ReMo₃Nb₄ in Pmmm by r²SCAN → width of the photon-energy range with hyperbolic dispersion 0.00 eV, average interband ε₂ between 800 and 2500 nm 34
Pt₃NiBa₂Sb₄ in P-4m2 by r²SCAN → width of the photon-energy range with hyperbolic dispersion 0.00 eV, average interband ε₂ between 800 and 2500 nm 25
Au₂La₃O in C2/c by r²SCAN → width of the photon-energy range with hyperbolic dispersion 0.00 eV, average interband ε₂ between 800 and 2500 nm 34
AuAgP₄ in Cmmm by r²SCAN → width of the photon-energy range with hyperbolic dispersion 0.00 eV, average interband ε₂ between 800 and 2500 nm 18
SrCuBiSb in P4/nmm by r2SCAN+rVV10 → width of the photon-energy range with hyperbolic dispersion 0.71 eV, average interband ε₂ between 800 and 2500 nm 14
TiAl3-type Pd₃Ta by r²SCAN → width of the photon-energy range with hyperbolic dispersion 0.00 eV, average interband ε₂ between 800 and 2500 nm 12
Zn₈Y in I4/mmm by r²SCAN → width of the photon-energy range with hyperbolic dispersion 0.00 eV, average interband ε₂ between 800 and 2500 nm 71
PtIr₆W₅ in Immm by r²SCAN → width of the photon-energy range with hyperbolic dispersion 0.00 eV, average interband ε₂ between 800 and 2500 nm 69
Zn₄Ti₅Zr in P4/mmm by r²SCAN → width of the photon-energy range with hyperbolic dispersion 0.00 eV, average interband ε₂ between 800 and 2500 nm 39
Ga₃Pt₂La₃ in P-62m by r²SCAN → width of the photon-energy range with hyperbolic dispersion 0.00 eV, average interband ε₂ between 800 and 2500 nm 48
SnNi₂Tb₂ in P4/mbm by r²SCAN → width of the photon-energy range with hyperbolic dispersion 0.00 eV, average interband ε₂ between 800 and 2500 nm 39
Y3Mg3RhGa2 in P-62m by r²SCAN → width of the photon-energy range with hyperbolic dispersion 0.00 eV, average interband ε₂ between 800 and 2500 nm 29
Ga₄AgNi₅ in P4/mmm by r²SCAN → width of the photon-energy range with hyperbolic dispersion 0.00 eV, average interband ε₂ between 800 and 2500 nm 18
PdIrTi₂ in P4/mmm by r²SCAN → width of the photon-energy range with hyperbolic dispersion 0.00 eV, average interband ε₂ between 800 and 2500 nm 44
Pd2NiSi in Cmcm by r²SCAN → width of the photon-energy range with hyperbolic dispersion 0.00 eV, average interband ε₂ between 800 and 2500 nm 34
Sn₄Cu₃ in C2/m by r²SCAN → width of the photon-energy range with hyperbolic dispersion 0.00 eV, average interband ε₂ between 800 and 2500 nm 68
Au2ZnSn in Pmmn by r²SCAN → width of the photon-energy range with hyperbolic dispersion 0.00 eV, average interband ε₂ between 800 and 2500 nm 36
SnCe₂O₂ in I4/mmm by r²SCAN → width of the photon-energy range with hyperbolic dispersion 0.00 eV, average interband ε₂ between 800 and 2500 nm 24
GaAuCr₄C₂ in P-6m2 by r²SCAN → width of the photon-energy range with hyperbolic dispersion 0.00 eV, average interband ε₂ between 800 and 2500 nm 42
RhTi₆Sb₂ in P-62m by r²SCAN → width of the photon-energy range with hyperbolic dispersion 0.00 eV, average interband ε₂ between 800 and 2500 nm 39
Pt₁₃La₃B₂ in P6/mmm by r²SCAN → width of the photon-energy range with hyperbolic dispersion 0.00 eV, average interband ε₂ between 800 and 2500 nm 48
Cu5ZnAl2 in I4/mmm by r²SCAN → width of the photon-energy range with hyperbolic dispersion 0.00 eV, average interband ε₂ between 800 and 2500 nm 18
CuRhZr₄ in I422 by r²SCAN → width of the photon-energy range with hyperbolic dispersion 0.00 eV, average interband ε₂ between 800 and 2500 nm 65
AuSbAs₂ in C2/m by r²SCAN → width of the photon-energy range with hyperbolic dispersion 0.00 eV, average interband ε₂ between 800 and 2500 nm 34
Bi₂In₂La in Cmcm by r2SCAN+rVV10 → width of the photon-energy range with hyperbolic dispersion 0.00 eV, average interband ε₂ between 800 and 2500 nm 53
Pd₃RhHf₈ in P4/mmm by r²SCAN → width of the photon-energy range with hyperbolic dispersion 0.00 eV, average interband ε₂ between 800 and 2500 nm 29
C₁₂H₁₆AuS₈ in P1 by r2SCAN+rVV10 → width of the photon-energy range with hyperbolic dispersion 0.07 eV, average interband ε₂ between 800 and 2500 nm 1.0
Cu₅Sr₂Si₃ in Ibam by r²SCAN → width of the photon-energy range with hyperbolic dispersion 0.00 eV, average interband ε₂ between 800 and 2500 nm 44
BaAg5Ga2 in Immm by r²SCAN → width of the photon-energy range with hyperbolic dispersion 0.00 eV, average interband ε₂ between 800 and 2500 nm 37
Zn₄Cu₄Y₃ in Immm by r²SCAN → width of the photon-energy range with hyperbolic dispersion 0.00 eV, average interband ε₂ between 800 and 2500 nm 41
Sr2CaZn4Ga3 in P-4m2 by r²SCAN → width of the photon-energy range with hyperbolic dispersion 0.00 eV, average interband ε₂ between 800 and 2500 nm 29
GaZn₂Pd₅Ca₂ in P4/mbm by r²SCAN → width of the photon-energy range with hyperbolic dispersion 0.00 eV, average interband ε₂ between 800 and 2500 nm 35